| Formula | Theory | Unit-cell volume (hexagonal axes, Z = 3) [Å³] |
|---|---|---|
| delafossite PdCoO<sub>2</sub> | MACE-MPA-0 (machine-learned potential) | 131.9 |